Calculated properties

At the r²SCAN level, Y3Mg3PtZn2 (space group P-62m) shows a ρλ along the worst axis of 22.9 ×10⁻¹⁶ Ω m².

At the r²SCAN level, Ca3MgCu3 intermetallic (space group P21/m, #11) shows a ρλ along the worst axis of 25.9 ×10⁻¹⁶ Ω m².